formula  symmetry  method  index of refraction computed with r²SCAN  birefringence Δn (r2SCAN)
monoclinic Mg15H22F8  #12  r2SCAN, on the structure from HSE06, of the electrons alone, at long wavelengths  1.479  0.206